Calculations on a (1 0 0) slab of Ni3Fe in P4/nmm, #129 (4.9 Å thin film) with DFT (r2SCAN) yield a net magnetic moment μ of 1.3 μ_B/atom.
With r²SCAN+rVV10, we obtain for RbBa2GaTe4 in Pnma, #62 a net magnetic moment μ of 0.0 μ_B/atom.
Calculations on Ta3Zn in P4/nmm, #129 with DFT (r2SCAN) yield a net magnetic moment μ of 0.0 μ_B/atom.
Calculations on Ca2Al2SiO7 in P-421m with DFT (r2SCAN) yield a net magnetic moment μ of 0.0 μ_B/atom.
With PBEsol+U+SOC, we obtain for EuFe2Si2 in I4/mmm a net magnetic moment μ of 1.4 μ_B/atom.
Calculations on Ti3NbIn2C2 in P3m1, #156 with DFT (PBEsol) yield a net magnetic moment μ of 0.0 μ_B/atom.
With DFT (r2SCAN), we obtain for Ta4Cr3C7 in R3, #146 (two-up, one-down spin sequence) a net magnetic moment μ of 0.2 μ_B/atom.
With r²SCAN+U, we obtain for barium cobaltite (BaCoO3) in Cmcm, #63 a net magnetic moment μ of 0.0 μ_B/atom.
Calculations on Ca2MnSbO6 in P2_1/m, #11 with r²SCAN+U yield a net magnetic moment μ of 0.0 μ_B/atom.
With DFT (r2SCAN), we obtain for HgGeTeO6 in P312 a net magnetic moment μ of 0.0 μ_B/atom.
Calculations on K3U2Se6 in R-3c, #167 with r²SCAN+rVV10 (remark: the magnetic order is undecided) yield a net magnetic moment μ of 0.3 μ_B/atom.
With r²SCAN+rVV10, we obtain for TaRhCo4 in F-43m, #216 a net magnetic moment μ of 1.2 μ_B/atom.
With rVV10, we obtain for MnCoNi4 in Pmm2 (at 5 GPa) a net magnetic moment μ of 1.1 μ_B/atom.
Calculations on VCo2Zn in P4/mmm, #123 with DFT (r2SCAN) yield a net magnetic moment μ of 0.0 μ_B/atom.
With DFT (r2SCAN), we obtain for ZrNb2VN4 in P2/m, #10 (ferromagnetic order) a net magnetic moment μ of 0.2 μ_B/atom.
With DFT (r2SCAN), we obtain for Fr2Na2IrO4 in C2/m, #12 a net magnetic moment μ of 0.0 μ_B/atom.
Calculations on RbPb2NpCl8 in P2/m, #10 with r²SCAN+U yield a net magnetic moment μ of 0.3 μ_B/atom.
Calculations on FeCo5 in C2/m with DFT (r2SCAN) yield a net magnetic moment μ of 2.1 μ_B/atom.
With DFT (r2SCAN), we obtain for HfMnRuRh in F-43m a net magnetic moment μ of 0.0 μ_B/atom.
With r²SCAN+U, we obtain for Fe(TeO3)F in P2_1/c, #14 a net magnetic moment μ of 0.0 μ_B/atom.
With r²SCAN+rVV10, we obtain for Sr2BiInO6 in P21/c a net magnetic moment μ of 0.0 μ_B/atom.
Calculations on Ba3Fe2Sc2Si2O5 in I4/mmm, #139 with DFT (r2SCAN) yield a net magnetic moment μ of 0.0 μ_B/atom.
With DFT (r2SCAN), we obtain for TiCo2Al2 in I4/mmm, #139 a net magnetic moment μ of 0.8 μ_B/atom.
Calculations on Pb2HgNpO8 in Cmmm, #65 with DFT (r2SCAN) yield a net magnetic moment μ of 0.0 μ_B/atom.
Calculations on Ba3(BO3)Br3 in P-1 with r²SCAN+rVV10 yield a net magnetic moment μ of 0.0 μ_B/atom.
Calculations on Mg2Zr2N in P-3m1, #164 with DFT (r2SCAN) yield a net magnetic moment μ of 0.0 μ_B/atom.
With vdW-DF-cx, we obtain for the (001) surface of CoNi5 in P2/m (6.0 Å film) a net magnetic moment μ of 0.8 μ_B/atom.
With r²SCAN+rVV10, we obtain for VPd3 in Pm-3m (+2.4% biaxial strain in the (111) plane, other dimensions held) (remark: not the ground state) a net magnetic moment μ of 0.4 μ_B/atom.
With r²SCAN+U, we obtain for BaNi(PO4)2 in C2/m, #12 a net magnetic moment μ of 0.0 μ_B/atom.
Calculations on La6Co13Tl in I4/mcm with DFT (r2SCAN) yield a net magnetic moment μ of 1.0 μ_B/atom.
With DFT (LDA), we obtain for C12H12Br2Cl2CuN2 in P-1, #2 ((001) biaxial strain, ε∥ = +3%, ε⊥ = 0) a net magnetic moment μ of 0.0 μ_B/atom.
Calculations on TiMnTe8 in P422, #89 with DFT (LDA) yield a net magnetic moment μ of 0.3 μ_B/atom.